First-principles data

Within r²SCAN, AuCrSnSe3 (Cmcm) (remark: metallic, and in good metals electrons carry most of the heat) is found to have a bulk over shear modulus of 2.19, a longitudinal sound speed of 3.43 km/s, a transverse sound speed of 1.83 km/s, a mean sound speed of 2.04 km/s, a Debye temperature of 213 K and a minimum lattice thermal conductivity of 0.48 W/(m K).
Within r²SCAN, CuPtRuHf (No. 47) is found to have a unscreened plasma energy of free electrons of 4.26 eV, a least unscreened plasma energy over polarisations of 3.58 eV, a lowest plasmon of 14.03 eV, a sunlight absorbed by an opaque piece of 44 %, a daylight through a 10 nm film of 14 % and a width of hyperbolic range of 0.00 eV.